crystal & symmetry & case & method & result \\
\hline
orthorhombic La$_{2}$Al$_{3}$ & Fdd2, orthorhombic & - & r2SCAN & average QTAIM atomic volume of La 25.9 Å³; average QTAIM atomic volume of Al 25.9 Å³ \\
GaGeBr & Cmcm & - & r²SCAN+rVV10 & E above hull 0.0 meV per atom; crystal binding energy relative to isolated atoms 3.29 eV atom⁻¹; calculated density 4.64 g/cm3 \\
monoclinic NaLi$_{2}$Lu$_{3}$S$_{6}$ & C2/m, monoclinic & - & r2SCAN & calculated density 5.165 g/cm3; mean nearest-neighbour (NN) spacing 2.683 Å; lattice parameter a 6.661 Å; unit-cell parameter b 11.54 Å; unit cell dimension c 6.688 Å; lattice parameter β (conventional cell) 109.4 deg \\
trigonal Sc$_{3}$Ru$_{2}$Ir & P$\bar{3}$m1, trigonal & - & r2SCAN & compression modulus 162 GPa \\
orthorhombic BaAuSF & Cmme, orthorhombic & - & r2SCAN & stiffness matrix element C$_{44}$ 12.5 GPa; stiffness matrix element C$_{55}$ 37.4 GPa; stiffness matrix element C$_{66}$ 24.1 GPa \\
monoclinic Ag$_{3}$Au$_{2}$Zn$_{4}$ & C2/m, monoclinic & - & r2SCAN & CIE 1976 lightness 90; a* 10; b* (CIELAB color) 23; CIE 1976 a,b chroma 25 \\
triclinic As$_{2}$Te$_{3}$O$_{11}$ & P$\bar{1}$, triclinic & - & HSE06 & ε$_{∞}$ 3.79; refractive index (RI) 1.95; optical anisotropy Δn 0.327; normal-incidence reflectivity from ε$_{∞}$ 0.103; high-frequency polarizability α$_{∞}$ 26.7 Å³ per formula unit \\
La3BiSe6 & Cmc21 & - & r²SCAN+rVV10 & V/N 30.5 Å³ per atom \\
monoclinic CaMg$_{5}$Se$_{6}$ & C2/m, monoclinic & at 8 GPa & r2SCAN & lowest optical-branch frequency at the BZ center (negative for an imaginary mode) 117.8 cm-1; ε$_{∞}$ (isotropic average) 5.762; n$_{∞}$ (orientational average) 2.400 \\
orthorhombic TiNbB$_{4}$ & Immm, orthorhombic & - & r2SCAN & hyperbolic bandwidth 0.00 eV; average interband contribution to Im(ε) in the 800–2500 nm range 28 \\
monoclinic CrAsTe$_{4}$ & P2/m, monoclinic & - & r²SCAN+rVV10 & largest sphere-integrated spin magnetisation 2.98 Bohr magnetons \\
tetragonal SrCoPd & P4mm, tetragonal & - & r2SCAN & maximum local magnetic moment 2.04 Bohr magnetons; modulus of the electron spin polarization P(E$_{F}$) 39 % \\